At the r2SCAN+SOC level, holes in tetragonal Cu2CdSiSe4 in I-42m (remark: The undoped crystal's own electrons and holes change the coefficient by 10 μV/K or more up to 10¹⁹ per cm³ at 900 K, and the second set's often at heavier doping and lower temperature too. Those values hang on the gap, and on giving electrons and holes the same relaxation time. r2SCAN usually makes a gap too narrow. HSE06 gives these bands a gap of 1.45 eV) shows a thermoelectric power (TEP) at 600 K with doping of 1e+18 per cubic centimetre of 691 μV/K, a thermoelectric power (TEP) at 600 K with doping of 1e+19 per cubic centimetre of 499 μV/K, a thermoelectric power (TEP) at 600 K with doping of 1e+20 per cubic centimetre of 308 μV/K and a thermoelectric power (TEP) at 600 K with doping of 1e+21 per cubic centimetre of 148 μV/K. According to r2SCAN+rVV10, MgF2(100) (P42/mnm) on PbTi3O7(100) (P21/m) has a W_sep of 0.364 J m-2, a minimum interfacial distance of 1.93 angstrom and an interfacial dipole energy of 0.838 eV.